First-principles data

amorphous As25Se29Te27S19; r2SCAN with HSE06's shift (remark: a learned potential made the glass; this method failed a lab check: Tauc gap, between like materials); calculated Tauc optical gap: 0.968 eV
amorphous Hf67Al23La5Si5 oxide; r2SCAN with HSE06's shift (remark: a learned potential made the glass); calculated Tauc optical gap: 5.598 eV; index of refraction at 633 nm: 1.969
amorphous Si56Ca44 oxynitride with 31% N; r2SCAN with HSE06's shift (remark: a learned potential made the glass); calculated Tauc optical gap: 5.244 eV; index of refraction at 633 nm: 1.786